HgBF₄ (space group C2/m, #12) was studied in hybrid DFT (HSE06), where its calculated minimum direct band gap equals 4.54 eV, its calculated Eg^SOC equals 4.14 eV and its calculated minimum direct band gap with spin-orbit coupling equals 4.53 eV.
Cs₂PbSn₂S₄ (space group C2/m, #12) was studied in hybrid DFT (HSE06), where its calculated minimum direct band gap equals 1.40 eV, its calculated Eg^SOC equals 1.20 eV and its calculated minimum direct band gap with spin-orbit coupling equals 1.31 eV.